Simulation summary

Calculations on K2ZrPoO6 (Fm-3m) with r2SCAN yield a cell volume V of 559.9 Å³ and a number of atoms in the cell of 40.

With r2SCAN+D3(BJ), we obtain for Al₄Bi₂SSe (I4̄m2) a unit cell volume of 351.1 Å³, a number of formula units Z of 2 and a volume per atom of 21.94 Å³.

With SevenNet-l3i5 (machine-learned potential), we obtain for the Ag-Pt-Co-Al compound AgPt₂CoAl₄ (Cmmm) (remark: doubtful: it relaxed to a cell whose proportions differ from the given one's by over 8%) a volume of the unit cell of 230.1 Å³, a number of formula units Z of 2 and a volume per atom of 14.38 Å³.

With PET-OMat-S (machine-learned potential), we obtain for PbSb2O6 (P-31m) a unit cell volume of 137.5 Å³, a number of formula units Z of 1 and a volume per atom of 15.28 Å³.